First-principles data

With r²SCAN + SOC, we obtain for In2Cu2Te3S (C2, No. 5) (remark: The undoped crystal's own electrons and holes change the coefficient by 10 μV/K or more up to 10¹⁸ per cm³ at 600 K and up to 10¹⁹ at 900 K, and the second set's often at heavier doping and lower temperature too. Those values, of which some even have their sign reversed, hang on the gap, and on giving electrons and holes the same relaxation time. r2SCAN usually makes a gap too narrow. HSE06 gives these bands a gap of 0.85 eV) an intrinsic conductivity per unit relaxation time (σ/τ) along the best-conducting principal axis at T = 300 K of 0.0018 ×10¹⁸ per Ω m s, an intrinsic conductivity per unit relaxation time (σ/τ) along the best-conducting principal axis at T = 600 K of 0.13 ×10¹⁸ per Ω m s, an intrinsic conductivity per unit relaxation time (σ/τ) along the best-conducting principal axis at T = 900 K of 0.67 ×10¹⁸ per Ω m s, an undoped electrical conductivity over relaxation time along the second principal axis at 300 K of 0.0018 ×10¹⁸ per Ω m s, an undoped electrical conductivity over relaxation time along the second principal axis at 600 K of 0.12 ×10¹⁸ per Ω m s and an undoped electrical conductivity over relaxation time along the second principal axis at 900 K of 0.59 ×10¹⁸ per Ω m s.
With DFT (r2SCAN), we obtain for IrNb5Ta2 (I4/mmm, No. 139) a total DOS at the Fermi energy calculated with SOC of 0.65 per eV per atom and a spin-orbit-corrected cohesive energy E_coh of 6.90 eV per atom.